First-principles data

[PBEsol] LiAcZrO₄ [P4/nmm]: volume = 14.1 Å³/atom